Computed values

GGA-PBEsol run on technetium mononitride (space group Pm-3m) finished: cell volume = 63.89 Å³, number of atoms in the cell = 6
GGA-PBEsol run on Mg2O4Pd (space group Cmmm) finished: unit-cell volume (Z = 2) = 151.4 Å³
r²SCAN run on Ca3O14Sc3Si2Ta (space group P321) finished: cell volume V = 301.0 Å³, number of atoms in the cell = 23
r²SCAN run on trigonal rubidium hexafluorogermanate finished: conventional cell volume (9 atoms) = 140.4 Å³, volume per atom = 15.60 Å³